First-principles data

Formula, Space group, Theory, Result
ZrScSb, "P4/nmm, no. 129", GGA-PBEsol, conventional cell volume (6 atoms) 130.2 Å³
HgP₂, "Cm, no. 8", PET-OMat-S (machine-learned potential), conventional cell volume 149.5 Å³; number of atoms in the cell 6
TaGeSi, I4mm, DFT-LDA, conventional cell volume (Z = 2) 89.05 Å³
Cu₂Zn₃Ga₃, "R32, no. 155", HSE06 hybrid DFT, "conventional cell volume (hexagonal axes, 24 atoms) 359.2 Å³; volume per atom 14.97 Å³"
La₄CoSn₂, "I4/mmm, no. 139", r2SCAN meta-GGA, conventional cell volume 444.8 Å³; number of formula units Z 2
rock-salt yttrium nitride, "Fm3̄m, no. 225", GGA-PBEsol, conventional cell volume (Z = 4) 114.0 Å³
FePd (iron palladium), "R3̄m, no. 166", DFT-LDA, conventional cell volume (hexagonal axes) 77.05 Å³; number of formula units Z 3
Ga₃AlAs₃Sb, "Pm, no. 6", GGA-PBEsol, conventional cell volume (8 atoms) 193.7 Å³; volume per atom 24.21 Å³
Ca₃SnO, "P6₃/mmc, no. 194", HSE06 hybrid DFT, conventional cell volume 233.0 Å³; number of formula units Z 2
LuScS₂Cl₂, "Pmm2, no. 25", optB88-vdW, conventional cell volume 144.0 Å³; number of atoms in the cell 6
ScRhNiHg, "F4̄3m, no. 216", HSE06 hybrid DFT, conventional cell volume (Z = 4) 253.1 Å³
Ba₂SmInTe₅, "Cmc2₁, no. 36", vdW-DF2, conventional cell volume (Z = 4) 1473 Å³